First-principles data

| formula | space group | functional | total magnetization excluding the 4f moments of dysprosium [μB per formula unit] |
|---|---|---|---|
| GdDyZn2As2O2 | P4mm | r²SCAN | 0.00 |